DFT results

compound & space group & theory & result \\
\hline
Y-Ni-Ga compound Y$_{2}$Ni$_{6}$Ga & C2/m & r²SCAN & field gradient Vzz (Y) 0.81 ×10²¹ V/m²; field gradient's asymmetry (Y) 0.24; field gradient Vzz (Ga) -6.27 ×10²¹ V/m²; field gradient's asymmetry (Ga) 0.17; quadrupole coupling size (Ga) 25.9 MHz; highest NQR line (Ga) 13.0 MHz \\
Sr5In2N4 & Cmce & r²SCAN & field gradient Vzz (In) 14.5 ×10²¹ V/m²; field gradient's asymmetry (In) 0.41; quadrupole coupling size (In) 271 MHz; highest NQR line (In) 44.5 MHz \\
strontium rhodium iridium germanide Sr$_{2}$RhIr$_{3}$Ge$_{4}$ & P$\bar{4}$m2 & r²SCAN & field gradient Vzz (Sr) 1.68 ×10²¹ V/m²; field gradient's asymmetry (Sr) 0.41; quadrupole coupling size (Sr) 12.4 MHz; highest NQR line (Sr) 2.04 MHz; field gradient's asymmetry (Rh) 0.00 \\
tin bismuth phosphide SnBiP$_{2}$ & R$\bar{3}$m & r²SCAN & field gradient Vzz (Sn) 1.02 ×10²¹ V/m²; field gradient's asymmetry (Sn) 0.00; field gradient Vzz (Bi) -2.01 ×10²¹ V/m²; field gradient's asymmetry (Bi) 0.00; quadrupole coupling size (Bi) 20.6 MHz; highest NQR line (Bi) 3.43 MHz \\
BaSrCuGeSi2 & Fmmm & r²SCAN & field gradient Vzz (Ba) -4.63 ×10²¹ V/m²; field gradient's asymmetry (Ba) 0.85; quadrupole coupling size (Ba) 26.4 MHz; highest NQR line (Ba) 14.7 MHz; field gradient Vzz (Sr) -1.88 ×10²¹ V/m²; field gradient's asymmetry (Sr) 0.47 \\
tavorite LiCoSO$_{4}$F & - & r2SCAN+U & field gradient Vzz (Li) -0.126 ×10²¹ V/m²; field gradient's asymmetry (Li) 0.72; quadrupole coupling size (Li) 0.121 MHz; highest NQR line (Li) 0.066 MHz; field gradient Vzz (S) -1.06 ×10²¹ V/m²; field gradient's asymmetry (S) 0.19 \\
Cu2HgSnTe4 & I-42m & r2SCAN+rVV10 & field gradient Vzz (Te) 35.7 ×10²¹ V/m²; field gradient's asymmetry (Te) 0.66 \\
Eu$_{2}$OCl$_{3}$ & C2/m & r²SCAN & field gradient Vzz (O) -2.01 ×10²¹ V/m²; field gradient's asymmetry (O) 0.93; quadrupole coupling size (O) 1.24 MHz; highest NQR line (O) 0.332 MHz \\